{"compound": "orthorhombic Rb2AgNbSe4", "space_group": "#70", "method": "r2SCAN+rVV10", "one-dimensional r.m.s. amplitude of vibration of rubidium atoms at 298 K [angstrom]": 0.183, "one-dimensional r.m.s. amplitude of vibration of silver atoms at 298 K [angstrom]": 0.175, "one-dimensional r.m.s. amplitude of vibration of niobium atoms at 298 K [angstrom]": 0.120, "one-dimensional r.m.s. amplitude of vibration of selenium atoms at 298 K [angstrom]": 0.153}
{"compound": "A-site-ordered perovskite CaCu3Mn4O12", "method": "r2SCAN+U", "one-dimensional r.m.s. amplitude of vibration of calcium atoms at 298 K [angstrom]": 0.071, "one-dimensional r.m.s. amplitude of vibration of copper atoms at 298 K [angstrom]": 0.063, "one-dimensional r.m.s. amplitude of vibration of manganese atoms at 298 K [angstrom]": 0.050, "one-dimensional r.m.s. amplitude of vibration of oxygen atoms at 298 K [angstrom]": 0.068}